Formula & Symmetry & Theory & Result \\
\hline
Co$_8$BN & P$\bar{4}$2m & PET-OMat-S (machine-learned potential) & unit cell volume (10 atoms) 106.4 Å³ \\
RbCuZrSe$_3$ & Cmcm & PBEsol & cell volume 589.7 Å³; number of formula units Z 4 \\
tantalum pentoxide & C2/m & r2SCAN+rVV10 & cell volume V (Z = 6) 577.1 Å³ \\
CdZnSSe & Cm & PBEsol & unit cell volume 374.2 Å³; number of formula units Z 4 \\